Computed values

* GaVI2Br (space group Cmcm), (010) surface, against: Si: HSE06, as a correction to r²SCAN+rVV10 surface HSE06 ionization potential 5.24 eV, surface electron affinity χ calculated with HSE06 2.45 eV
* As3 Mg2 Rb3 Zn1(001) slab (space group Pmmn): HSE06, as a correction to r²SCAN+rVV10 surface HSE06 ionization potential 1.67 eV, electron affinity χ of the lowest-energy surface calculated with HSE06 -0.13 eV